Calculated properties

- monoclinic ScZn11Al intermetallic (space group No. 12): DFT (r2SCAN) total magnetic moment 0.00 μB per formula unit